MgCu2O4 (space group I41/a), Cu_i center, in equilibrium with the phases into which the crystal would decompose / r²SCAN with HSE06 band edges (remark: further charges may be stable) / formation energy with the Fermi level at midgap 2.19 eV
YInP2O8 (space group I-4m2), at 300 K / DFT-r2SCAN / median free path of the heat carriers 26 nm / median group velocity v_g of the heat carriers 3.5 km s⁻¹ / thermal-conductivity-weighted median phonon lifetime 6.8 ps
CdRb6Br8 (space group Fm-3m) / r²SCAN+rVV10 / E_hull 37 meV/atom / cohesive energy per atom 2.99 eV/atom / crystallographic density D_x 3.41 g cm⁻³
Ru4V3Ti (space group Pmmm), 99Ru Mössbauer spectrum / DFT-r2SCAN / average Mössbauer isomer shift (IS) referenced to ruthenium metal 0.06 mm/s
AlNa2KO3 (space group Pnma) / DFT-r2SCAN / E_hull 0.0 meV/atom / cohesive energy per atom 4.40 eV/atom / crystallographic density D_x 2.75 g cm⁻³
Ni2Y2O7 (space group Fd-3m) / r²SCAN+U / Fröhlich α (electrons) 0.737 / electron polaron binding energy 36 meV / conduction-band polaron mass 1.1 m_0 / hole polaron coupling constant (Froehlich alpha) 0.944 / polaronic binding energy of a hole 47 meV / polaron-renormalized hole effective mass 1.9 m_0
H3O5LiS (space group Pna21), O_i center / r²SCAN with HSE06 band edges / (-1/-2) defect level above the top of the valence band 4.55 eV / (-1/-2) defect level below the bottom of the conduction band 3.14 eV
InGeI2Br (space group Cm) / DFT-PBEsol / hole effective mass (harmonic mean over directions) 0.526 m_0 / polycrystalline shear modulus in the Voigt-Reuss-Hill approximation 8.27 GPa / Hill-averaged Young's modulus 20.77 GPa / ν (Hill average) 0.256 / polycrystalline longitudinal sound velocity 2.232 km s⁻¹
RuZrTe (space group F-43m) / DFT-r2SCAN / compression modulus 151 GPa
Ti2GaN(0001) (P63/mmc) on top of 4H SiC(0001)B, coincidence cell 3 / r²SCAN+rVV10 / shortest distance across the interface 2.27 Å / interface dipole potential -0.278 eV
Be2BaGe2O7 (space group Pmn21) / DFT-r2SCAN / magnitude of C_Q(Be) 0.266 MHz / max. NQR freq. (Be) 0.140 MHz / electric field gradient V_zz at Ge 6.27 ×10²¹ V/m² / asymmetry parameter η of the Ge EFG tensor 0.61 / magnitude of C_Q(Ge) 29.7 MHz / max. NQR freq. (Ge) 4.80 MHz
CuZr2Te4 (space group Fd-3m) / r²SCAN+rVV10 / volume 28.3 Å3/atom